crystal & space group & theory & result \\
\hline
tetragonal AgCd$_2$GaTe$_4$ & I$\bar{4}$2m & r2SCAN and r2SCAN+rVV10 & highest linear electro-optical (Pockels) coefficient 7.20 pm/V; largest product of the cubed refractive index and the Pockels coefficient 179 pm/V; maximum electro-optic figure of merit n³r/ε (ε along the field) 16.0 pm/V \\
Td-MoTe$_2$–ML antimonene interface & - & r2SCAN+rVV10 & unrelaxed W$_{sep}$ 0.227 J/m²; vertical distance between the monolayer and the surface 3.529 Å; contact work function 4.805 eV; vacuum-level shift ΔE$_{vac}$ upon sheet adsorption -0.040 eV \\